DFT results

Crystal & Theory & Remark & Result \\
\hline
α-BaZn₂P₂ & GGA-PBE & - & total spin moment 0.00 μB per formula unit \\
B35 iron germanide & rMS-RPBEl & other calculations of this phase find no net moment & total magnetic moment per formula unit 1.42 μ_B \\